DFT results

crystal	space group	system	method	temperature coefficient of the phonon-limited resistivity at room temperature (r2SCAN, with any spin-orbit correction) [% per K]
ordered Hf0.25Zr0.75N	#221	spin-orbit: if heavy	Ziman's formula (on r²SCAN's electron-phonon coupling, with PBEsol's spin-orbit correction)	0.417
Sn4Sr	#63	-	Ziman's formula (on r²SCAN's electron-phonon coupling, with PBEsol's spin-orbit correction)	0.339
Au3CsIn6	#166	spin-orbit: if heavy	Ziman's formula (on r²SCAN's electron-phonon coupling, with PBEsol's spin-orbit correction)	0.342
CaIrRh	#74	spin-orbit: if heavy	Ziman's formula (on r²SCAN's electron-phonon coupling, with PBEsol's spin-orbit correction)	0.345
N4TaTi3	#221	-	Ziman's formula (on r²SCAN's electron-phonon coupling, with PBEsol's spin-orbit correction)	0.393